DFT results

Q: What does r²SCAN + spin-orbit coupling give for MoSi2-type Al₂Os?
A: The hole-band spin splitting is 0.00 meV, the α (VB spin splitting) is 0.00 eV Å, the spin splitting of the conduction band is 0.00 meV and the spin-splitting coefficient α for conduction electrons is 0.00 eV Å.

Task: estimate the r²SCAN + spin-orbit coupling result for CaMg₃O₄ (Cmmm).
Answer: hole-band spin splitting 0.00 meV, α (VB spin splitting) 0.00 eV Å, spin splitting of the conduction band 0.00 meV and spin-splitting coefficient α for conduction electrons 0.00 eV Å

Q: What does r²SCAN + spin-orbit coupling give for Al₂S₆Zn₃ (R3)?
A: The hole-band spin splitting is 7 meV and the spin splitting of the conduction band is 0.00 meV.

Q: What does r²SCAN + spin-orbit coupling give for BaLa₂Te₄ (Cmcm)?
A: The hole-band spin splitting is 0.00 meV, the α (VB spin splitting) is 0.00 eV Å, the spin splitting of the conduction band is 0.00 meV and the spin-splitting coefficient α for conduction electrons is 0.00 eV Å.

Q: What does r²SCAN + spin-orbit coupling give for Re2SCl8 (C2/m)?
A: The hole-band spin splitting is 0.00 meV, the α (VB spin splitting) is 0.00 eV Å, the spin splitting of the conduction band is 0.00 meV and the spin-splitting coefficient α for conduction electrons is 0.00 eV Å.

Task: estimate the r²SCAN + spin-orbit coupling result for PbAtBr2 (C2/m).
Answer: hole-band spin splitting 0.00 meV, α (VB spin splitting) 0.00 eV Å, spin splitting of the conduction band 0.00 meV and spin-splitting coefficient α for conduction electrons 0.00 eV Å

Task: estimate the r²SCAN + spin-orbit coupling result for CsScTe₂ (R-3m).
Answer: hole-band spin splitting 0.00 meV, α (VB spin splitting) 0.00 eV Å, spin splitting of the conduction band 0.00 meV and spin-splitting coefficient α for conduction electrons 0.00 eV Å

Task: estimate the r²SCAN + spin-orbit coupling result for Cs₄PtS (P4/mmm).
Answer: hole-band spin splitting 0.00 meV, α (VB spin splitting) 0.00 eV Å, spin splitting of the conduction band 0.00 meV and spin-splitting coefficient α for conduction electrons 0.00 eV Å

Q: What does r²SCAN + spin-orbit coupling give for CdNa₂O₄Pt (P2/m)?
A: The hole-band spin splitting is 0.00 meV, the α (VB spin splitting) is 0.00 eV Å, the spin splitting of the conduction band is 0.00 meV and the spin-splitting coefficient α for conduction electrons is 0.00 eV Å.

Q: What does r²SCAN + spin-orbit coupling give for As₂CsInZn (C2/m)?
A: The hole-band spin splitting is 0.00 meV, the α (VB spin splitting) is 0.00 eV Å, the spin splitting of the conduction band is 0.00 meV and the spin-splitting coefficient α for conduction electrons is 0.00 eV Å.

Task: estimate the r²SCAN + spin-orbit coupling result for potassium nitrite (KNO₂) (Cm).
Answer: hole-band spin splitting 0.00 meV and spin splitting of the conduction band 0.00 meV

Q: What does r²SCAN + spin-orbit coupling give for silver sodium nitrite (NaAg(NO₂)₂) (Fdd2)?
A: The hole-band spin splitting is 1 meV and the spin splitting of the conduction band is 2 meV.

Task: estimate the r²SCAN + spin-orbit coupling result for C₁₂H₆CdF₂N₂O₄ (C2/c).
Answer: hole-band spin splitting 0.00 meV, α (VB spin splitting) 0.00 eV Å, spin splitting of the conduction band 0.00 meV and spin-splitting coefficient α for conduction electrons 0.00 eV Å

Q: What does r²SCAN + spin-orbit coupling give for ordered W₀.₅Mo₀.₅Se₂ (P-6m2)?
A: The hole-band spin splitting is 0.00 meV and the spin splitting of the conduction band is 50 meV.

Q: What does r²SCAN + spin-orbit coupling give for BaLi₂S₄Zr (I-42m)?
A: The hole-band spin splitting is 0.00 meV, the α (VB spin splitting) is 0.06 eV Å and the spin splitting of the conduction band is 31 meV.

Q: What does r²SCAN + spin-orbit coupling give for Ag3In2(AsO4)3 (C2/c)?
A: The hole-band spin splitting is 0.00 meV, the α (VB spin splitting) is 0.00 eV Å, the spin splitting of the conduction band is 0.00 meV and the spin-splitting coefficient α for conduction electrons is 0.00 eV Å.